Simulation summary

| crystal | space group | functional | Cv (r2SCAN, harmonic, T = 298 K) [J/(mol K)] | experiment |
|---|---|---|---|---|
| Ba₂Ca₂As₂O | I4/mmm | r2SCAN+rVV10, harmonic, at constant volume | 163.8 | - |
| scandium zirconium tantalum carbide Sc₂Zr₂Ta₇C₉ | R3̄m | r2SCAN, harmonic, at constant volume | 372 | - |
| Ga₂O₃ (gallia) | Im3̄m | r2SCAN, harmonic, at constant volume | 94.5 | Ga2O3 (rhombic): heat capacity 92.1 J/(mol K) (298 K) |
| V₃SiC₂ | P6₃/mmc | r2SCAN, harmonic, at constant volume | 111.6 | - |
| Ta | Pm-3n | r2SCAN, harmonic, at constant volume | 24.1 | Ta (Im-3m): heat capacity 25.3 J/(mol K) (273 to 373 K, mean over range) |
| scandium zinc oxide Sc₃ZnO | Pm3̄m | r2SCAN, harmonic, at constant volume | 109.0 | - |
| Hf4SiN3 | P63/mmc | r2SCAN, harmonic, at constant volume | 165.6 | - |
| LaBi2O4I | P4/mmm | r2SCAN, harmonic, at constant volume | 175.2 | - |